At the HSE06 hybrid DFT level, KRb₂Ag₃O₆ (C2/m) (C2/m chemical order, 33% hetero-pairs) shows an energy difference ΔE with respect to the P2/m ordered configuration of 0.750 meV atom⁻¹.